Formula; Symmetry; Theory; Remark; Result
tetragonal Sn2SSe; #123; r2SCAN; -; "unit cell volume 103.6 Å³; number of formula units Z 1; volume per atom 25.90 Å³"
tetragonal Rh2RuNbH; #123; r2SCAN; -; conventional cell volume (5 atoms) 59.90 Å³
rhombohedral InGa4P2Bi3; #160; HSE12; -; "volume of the conventional unit cell (hexagonal axes) 838.2 Å³; number of formula units Z 3"
hausmannite (trimanganese tetraoxide); -; PBE; not the ground state; conventional cell volume (28 atoms) 326.3 Å³
hexagonal Ru3ZrB2; #191; PBE; -; unit-cell volume (Z = 1) 76.25 Å³
triclinic Ag2MgSiTe3S; #1; PET-OMat-S (machine-learned potential); -; "unit-cell volume 233.4 Å³; number of atoms in the cell 8"
Ca4Po3Te; Pm-3m; PBEsol; -; "unit cell volume 263.9 Å³; number of atoms in the cell 8"
rhombohedral Ba2TlNaBr6; #146; PBEsol; -; "volume of the unit cell (hexagonal axes) 1154 Å³; number of formula units Z 3; volume per atom 38.48 Å³"